Computed values

HSE06+D3 predicts that HfSn2Se6 (R-3) (+1% biaxial strain in the (0001) plane) has a calculated direct band gap of 1.199 eV, a strain energy of 1.878 meV per atom and an average in-plane stress (tensile positive) of 1.162 GPa.
r2SCAN+D4 gives cubic Cl3MnTl an effective isotropic shear modulus μ of 20.4 GPa, an isotropic Young's modulus of 52.4 GPa, an aggregate Poisson's ratio of 0.284, an elastic constant C11 of 71.0 GPa, an elastic constant C12 of 25.2 GPa and an elastic constant C13 of 25.2 GPa.
vdW-DF2 gives Al2In3P2Sb3 (R3m) (+1.2% uniaxial deformation along [1-100]) a calculated band gap of 0.0 eV.
DFT-r2SCAN gives Mn_Ni⁰ in MnNi2Pd9 (P4/mmm) (48-atom supercell) an average nearest-neighbor outward relaxation at the defect site of 0.022 Å and a greatest distance moved by any host atom of 0.068 Å.
r2SCAN+rVV10 predicts that AsBi2La4N2 (C2/m) has a nitrogen 2p density of states at the Fermi energy per eV per nitrogen atom of 0.13.
HSE03+SOC gives Chevrel-phase AgMo6Se8 a density of electronic states g(E) within roughly 0.4 eV on either side of the Fermi level of 0.456 states/eV per atom.
DFT-r2SCAN gives CMgMnNi2 (P4/mmm) an average QTAIM charge of Mg of 1.57 e, an average QTAIM charge of Mn of 0.39 e, an average QTAIM charge of Ni of -0.32 e and an average QTAIM charge of C of -1.32 e.
r2SCAN+rVV10 predicts that melt-quenched amorphous In0.59Sn0.24Ge0.17O1.7 (remark: a learned potential made the glass) has a mass per unit volume of 6.457 g cm⁻³, a Young's modulus of 112.270 GPa, a cation coordination number (mean) of 5.594, a mean bond length of 2.090 Å and a formation energy per atom (E_form) of -1.775 eV/atom.
r2SCAN+rVV10 predicts that melt-quenched amorphous Ti0.48La0.35Nb0.17O1.91 (remark: a learned potential made the glass) has a mass per unit volume of 5.079 g cm⁻³, a Young's modulus of 99.838 GPa, a cation coordination number (mean) of 6.322, a mean bond length of 2.191 Å and a formation energy per atom (E_form) of -3.444 eV/atom.
r2SCAN+rVV10 predicts that LaMnSe3 (P21/c) has a stiffness coefficient c11 of 87.4 GPa, a stiffness coefficient c12 of 37.5 GPa, a stiffness coefficient c13 of 41.3 GPa, a stiffness coefficient c22 of 50.0 GPa, a stiffness coefficient c23 of 32.6 GPa and a stiffness coefficient c33 of 89.7 GPa.
r2SCAN+rVV10 gives LaTe3Zr (C2/m) a Fermi-level density of states g(E_F) in the presence of SOC of 0.26 per eV per atom.
r2SCAN shifted to the HSE06 gap gives Al2CaS4 (Pnma) a direct optical absorption onset E_onset at 1 μm⁻¹ of 4.25 eV, a calculated blueshift of the absorption onset from the bandgap of 0.36 eV, a direct optical absorption onset E_onset at 10 μm⁻¹ of 4.92 eV, a direct optical absorption coefficient α at λ = 589 nm of 0.00 per μm and a limiting efficiency of a 0.5-micrometre-thick solar cell based on the direct absorption spectrum of 0.0 %.
DFT-PBEsol predicts that CdS3Zn2 (Cc) (at p = 4 GPa) has a low-frequency dielectric constant of 9.
r2SCAN+U gives GaCrBr2F (P4/mmm) a net magnetic moment μ of 0.0 μ_B/atom.
r2SCAN+rVV10 shifted to the HSE06 gap predicts that RbK2CdBr5 (I4/mcm) has a refractive index for 589 nm light polarised normal to the c axis of 1.77 and a refractive index along the c axis at 589 nm of 1.79.
DFT-r2SCAN gives Na(N2H4)2(BH4) (Cc) a stiffness coefficient c44 of 4.1 GPa, a stiffness coefficient c55 of 5.2 GPa, a stiffness coefficient c66 of 4.5 GPa, a stiffness coefficient c15 of -3.2 GPa, a stiffness coefficient c25 of -1.2 GPa and a stiffness coefficient c35 of 0.7 GPa.
r2SCAN+U+rVV10 predicts that Cl8Li2MnSr (P-1) has a shortest Mn–Cl bond length of 2.27 Å, a shortest Li–Cl bond length of 2.34 Å and a shortest Sr–Cl bond length of 2.86 Å.
HSE12 gives HgSn2Te5Zn2 (R3m) a calculated direct band gap of 0.997 eV.
DFT-r2SCAN gives Fe2MnAl (I4/mmm) an average volume per atom of 13 Å3/atom.
DFT-r2SCAN gives Al3BaGe (I4mm) a L* value of 81, an a* of 0.00, a CIELAB b* of -2 and a CIE 1976 a,b chroma of 2.
r2SCAN+rVV10 with HSE06 band edges gives Au(111)/cubic CuI(111)A, fit 3 (remark: this method failed a lab check: a barrier's change between two metals on one substrate) an n-type barrier height of 1.85 eV and a p-type barrier height of 0.703 eV.
r2SCAN+rVV10 predicts that In3PuTe6Y2 (C2/m) has a spacing between the uppermost valence band and the next one of like spin of 0.52 eV.
r2SCAN+rVV10 with HSE06 band edges predicts that a BiNbO4(010)/AlP(110) junction has a valence band discontinuity ΔE_v (positive if higher in BiNbO4) of -1.50 eV.
DFT-PBEsol gives MnNi3 (P6_3/mmc) a crystal density of 8.93 g cm⁻³, a decomposition energy (negative if stable) of 32 meV per atom and a density of states at the Fermi level of 1.32 per eV per atom.
DFT-r2SCAN predicts that Hf_Si–Si_N in β-N4Si3 has a metastable (2+/1+) level relative to the valence band maximum of 0.83 eV.
r2SCAN+rVV10 predicts that C26H34N2O4 (P-1) has a N 2p electron count per atom (filled states) of 3.2 and a centroid of the occupied N 2p PDOS (E_VBM = 0) of -4.99 eV.
OFR2 gives IrMo3Ta4 (Pmmm) (+0.8% (001) biaxial strain) a density of electronic states g(E) within roughly 0.2 eV on either side of the Fermi level of 0.561 states/eV per atom, a strain energy of 2.310 meV per atom and an average in-plane stress (tensile positive) of 2.997 GPa.
DFT-PBEsol gives Bi3La6PS2 (C2/m) an E_f of -1.5 eV/atom.
DFT-r2SCAN predicts that RhSbTe (P21/c) has a V_zz(Te) of -14.1 ×10²¹ V/m² and an asymmetry parameter η of the Te EFG tensor of 0.94.
r2SCAN+U predicts that CrNbO4 (Pbcn) has a maximum local moment m_max of 2.37 Bohr magnetons, a saturation magnetisation μ_0M_s of 0.00 T and an E(lowest non-FM order) − E(FM) of -32 meV per magnetic atom.
r2SCAN+rVV10 gives FrS4Tl (P1) a V_zz(Fr) of 9.02 ×10²¹ V/m², an asymmetry parameter η of the Fr EFG tensor of 0.76, a V_zz(Tl) of -18.1 ×10²¹ V/m² and an asymmetry parameter η of the Tl EFG tensor of 0.28.
DFT-r2SCAN predicts that Mo2O7Tl2 (P-1) has a Tl 6s electron count per atom (filled states) of 1.9, a centroid of the occupied Tl 6s PDOS (E_VBM = 0) of -2.37 eV, a Tl 6p electron count per atom (filled states) of 0.5, a centroid of the occupied Tl 6p PDOS (E_VBM = 0) of -3.23 eV, a Mo 4d electron count per atom (filled states) of 3.4 and a centroid of the occupied Mo 4d PDOS (E_VBM = 0) of -4.27 eV.